Computed values

[r²SCAN+SOC] Cu2B2Se3S in C2, #5: 900 K conductivity-to-relaxation-time ratio (undoped) = 0.00020 ×10¹⁸ per Ω m s
[r²SCAN+SOC] Hf2ZrNi4Bi4 in I-42m, #121 (remark: The undoped crystal's own electrons and holes change the coefficient by 10 μV/K or more up to 10¹⁸ per cm³ at 600 K and up to 10²⁰ at 900 K, and the second set's often at heavier doping and lower temperature too. Those values, of which some even have their sign reversed, hang on the gap, and on giving electrons and holes the same relaxation time. HSE06 gives these bands a gap of 0.63 eV): undoped electrical conductivity over relaxation time along the a axis at room temperature = 3.2e-05 ×10¹⁸ per Ω m s, undoped electrical conductivity over relaxation time along the a axis at 600 K = 0.030 ×10¹⁸ per Ω m s, undoped electrical conductivity over relaxation time along the a axis at 900 K = 0.40 ×10¹⁸ per Ω m s, c-axis electrical conductivity per relaxation time σ/τ of the undoped material at room temperature = 2.4e-05 ×10¹⁸ per Ω m s, c-axis electrical conductivity per relaxation time σ/τ of the undoped material at 600 K = 0.029 ×10¹⁸ per Ω m s, c-axis electrical conductivity per relaxation time σ/τ of the undoped material at 900 K = 0.41 ×10¹⁸ per Ω m s
[r²SCAN+SOC] MoO3 in Cmcm (remark: The undoped crystal's own electrons and holes change the coefficient by 10 μV/K or more up to 10¹⁸ per cm³ at 300 K, up to 10²⁰ at 600 K and up to 10²⁰ at 900 K, and the second set's often at heavier doping and lower temperature too. Those values, of which some even have their sign reversed, hang on the gap, and on giving electrons and holes the same relaxation time. r2SCAN usually makes a gap too narrow. HSE06 gives these bands a gap of 1.10 eV): c-axis electrical conductivity per relaxation time σ/τ of the undoped material at room temperature = 0.019 ×10¹⁸ per Ω m s, c-axis electrical conductivity per relaxation time σ/τ of the undoped material at 600 K = 1.0 ×10¹⁸ per Ω m s, c-axis electrical conductivity per relaxation time σ/τ of the undoped material at 900 K = 4.6 ×10¹⁸ per Ω m s
[HSE06+SOC] GaSiTe3 in P-31m: 300 K conductivity-to-relaxation-time ratio (undoped) = 0.00068 ×10¹⁸ per Ω m s, 600 K conductivity-to-relaxation-time ratio (undoped) = 0.10 ×10¹⁸ per Ω m s, 900 K conductivity-to-relaxation-time ratio (undoped) = 0.79 ×10¹⁸ per Ω m s
[r²SCAN+SOC] monoclinic BaBiO3 in C2/m, #12 (remark: The undoped crystal's own electrons and holes change the coefficient by 10 μV/K or more up to 10¹⁸ per cm³ at 300 K, up to 10²⁰ at 600 K and up to 10²⁰ at 900 K, and the second set's often at heavier doping and lower temperature too. Those values, of which some even have their sign reversed, hang on the gap, and on giving electrons and holes the same relaxation time. r2SCAN usually makes a gap too narrow. HSE06 gives these bands a gap of 0.59 eV): undoped conductivity-to-relaxation-time ratio in the third most conductive principal direction at room temperature = 0.036 ×10¹⁸ per Ω m s, undoped conductivity-to-relaxation-time ratio in the third most conductive principal direction at 600 K = 0.95 ×10¹⁸ per Ω m s, undoped conductivity-to-relaxation-time ratio in the third most conductive principal direction at 900 K = 3.5 ×10¹⁸ per Ω m s
[r²SCAN+SOC] Cu2ZrSe2S in C2/m, #12 (remark: The undoped crystal's own electrons and holes change the coefficient by 10 μV/K or more up to 10¹⁸ per cm³ at 600 K and up to 10¹⁹ at 900 K, and the second set's often at heavier doping and lower temperature too. Those values hang on the gap, and on giving electrons and holes the same relaxation time. r2SCAN usually makes a gap too narrow): conductivity-to-relaxation-time ratio (undoped, most conductive direction, 300 K) = 2.3e-05 ×10¹⁸ per Ω m s, conductivity-to-relaxation-time ratio (undoped, most conductive direction, 600 K) = 0.030 ×10¹⁸ per Ω m s, conductivity-to-relaxation-time ratio (undoped, most conductive direction, 900 K) = 0.43 ×10¹⁸ per Ω m s, electrical conductivity divided by relaxation time (undoped, second-best conducting axis, 300 K) = 6e-06 ×10¹⁸ per Ω m s, electrical conductivity divided by relaxation time (undoped, second-best conducting axis, 600 K) = 0.0078 ×10¹⁸ per Ω m s, electrical conductivity divided by relaxation time (undoped, second-best conducting axis, 900 K) = 0.11 ×10¹⁸ per Ω m s
[HSE06+SOC] SrSnS3 in Pnma, #62: undoped electrical conductivity over relaxation time along the a axis at 900 K = 0.00053 ×10¹⁸ per Ω m s, ratio of b-axis electrical conductivity to relaxation time at 900 K without doping = 0.0013 ×10¹⁸ per Ω m s, c-axis electrical conductivity per relaxation time σ/τ of the undoped material at 900 K = 0.00017 ×10¹⁸ per Ω m s
[r²SCAN+SOC] Ge3As2Se6 in R-3m, #166 (remark: The undoped crystal's own electrons and holes change the coefficient by 10 μV/K or more up to 10¹⁹ per cm³ at 600 K and up to 10²⁰ at 900 K, and the second set's often at heavier doping and lower temperature too. Those values hang on the gap, and on giving electrons and holes the same relaxation time. r2SCAN usually makes a gap too narrow. HSE06 gives these bands a gap of 0.54 eV): undoped electrical conductivity over relaxation time along the a axis at room temperature = 0.010 ×10¹⁸ per Ω m s, undoped electrical conductivity over relaxation time along the a axis at 600 K = 0.63 ×10¹⁸ per Ω m s, undoped electrical conductivity over relaxation time along the a axis at 900 K = 2.9 ×10¹⁸ per Ω m s
[HSE06+SOC] Ba2AgBi in Fm-3m, #225: 300 K conductivity-to-relaxation-time ratio (undoped) = 0.096 ×10¹⁸ per Ω m s, 600 K conductivity-to-relaxation-time ratio (undoped) = 2.1 ×10¹⁸ per Ω m s, 900 K conductivity-to-relaxation-time ratio (undoped) = 7.5 ×10¹⁸ per Ω m s
[HSE06+SOC] BaTe3 in P-421m, #113: 900 K conductivity-to-relaxation-time ratio (undoped) = 0.0029 ×10¹⁸ per Ω m s
[HSE06+SOC] Ag3O in P-31m, #162: 300 K conductivity-to-relaxation-time ratio (undoped) = 2.8 ×10¹⁸ per Ω m s, 600 K conductivity-to-relaxation-time ratio (undoped) = 8.5 ×10¹⁸ per Ω m s, 900 K conductivity-to-relaxation-time ratio (undoped) = 16 ×10¹⁸ per Ω m s
[HSE06+SOC] BaYCuTeSe2 in Cmcm, #63: 600 K conductivity-to-relaxation-time ratio (undoped) = 9.8e-06 ×10¹⁸ per Ω m s, 900 K conductivity-to-relaxation-time ratio (undoped) = 0.0013 ×10¹⁸ per Ω m s